Calculated properties

Crystal	Space group	Functional	Energy above hull [meV/atom]	Cohesive energy [eV/atom]	States at Fermi level [per eV per atom]	Unenhanced Sommerfeld coefficient [mJ/(mol K²)]	Density [g/cm³]	Formation energy with spin-orbit coupling [eV/atom]
AlAuLa	Pnma, No. 62	r²SCAN	23	4.44	0.81	5.76	8.67	-0.829